First-principles data

Crystal & Symmetry & Theory & Principal EFG component V$_{zz}$ at the Fe site [×10²¹ V/m²] & Fe-site field-gradient asymmetry parameter & Principal EFG component V$_{zz}$ at the Ga site [×10²¹ V/m²] & Ga-site field-gradient asymmetry parameter & Absolute value of the nuclear quadrupole coupling constant of gallium [MHz] & Frequency of the uppermost Ga NQR line [MHz] \\
\hline
F$_{5}$FeGa & C2/m & r2SCAN+U & 11.3 & 0.61 & 0.98 & 0.65 & 4.06 & 2.17 \\